NbWZr2S8 (P3m1, No. 156), at 1 GPa
functional: DFT (PBEsol)
calculated E_g: 0.0 eV

ScTiP2 (I41/amd, No. 141)
functional: DFT (PBEsol)
calculated E_g: 0.0 eV

NaCuInBr6 (C2, No. 5)
functional: hybrid DFT (HSE06)
calculated E_g: 1.9 eV

Na2Se·5H2O (Cmcm, No. 63)
functional: hybrid DFT (HSE06)
calculated E_g: 4.3 eV

MgMnCoPt (P-42m, No. 111), +2% biaxial strain in the (100) plane, other dimensions held
functional: hybrid DFT (HSE06)
calculated E_g: 0.0 eV

Pt6AgAu (P4/mmm, No. 123), -1.5% biaxial strain in the (001) plane
functional: r2SCAN-L
calculated E_g: 0.0 eV

KPdHCl6 (P-1, No. 2)
functional: hybrid DFT (HSE06)
calculated E_g: 2.1 eV

Tl2CoMnCl6 (P-1, No. 2)
functional: hybrid DFT (HSE06)
calculated E_g: 4.0 eV

CaAl3Ge (Cm, No. 8), on the lattice of CaGa3Ge
functional: DFT (PBEsol)
calculated E_g: 0.0 eV

zinc gallate spinel
functional: DD-RSH-CAM with spin-orbit coupling
calculated E_g: 5.8 eV

MgCr2Se4 (Fd-3m, No. 227)
functional: hybrid DFT (HSE06)
calculated E_g: 1.6 eV

BaSnOTe (Pnma, No. 62)
functional: r2SCAN+rVV10
calculated E_g: 1.3 eV

Sr4Fe4O11 (Cmmm, No. 65)
functional: DFT (r2SCAN)
calculated E_g: 0.9 eV

YNiS3 (Pnma, No. 62)
functional: hybrid DFT (HSE06)
calculated E_g: 0.0 eV

SrPbSn2O6 (I-42m, No. 121)
functional: hybrid DFT (HSE06)
calculated E_g: 2.9 eV

Ca2YTaO6 (P21/c, No. 14)
functional: hybrid DFT (HSE06)
calculated E_g: 5.7 eV

Mg2Au3Sn (P4/mmm, No. 123)
functional: DFT (r2SCAN)
calculated E_g: 0.0 eV

K3ScSb2 (Ibam, No. 72)
functional: hybrid DFT (HSE06)
calculated E_g: 1.7 eV

Ag2Mg2TeO6 (C2/m, No. 12)
functional: DFT (r2SCAN)
calculated E_g: 1.6 eV

Cu2HgGeTe4 (Aem2, No. 39)
functional: hybrid DFT (HSE06)
calculated E_g: 0.0 eV

Bi2SbGaS6 (R3m, No. 160), at 3 GPa
functional: HSE06+D3(BJ)
calculated E_g: 0.5 eV

CoInPaS3 (Cmcm, No. 63)
functional: DFT (r2SCAN)
calculated E_g: 0.0 eV

Ca2Ru2SnSi (P4mm)
functional: hybrid DFT (HSE06)
calculated E_g: 0.0 eV

β-Y2Si2O7 (C2/m)
functional: hybrid DFT (HSE06)
calculated E_g: 6.5 eV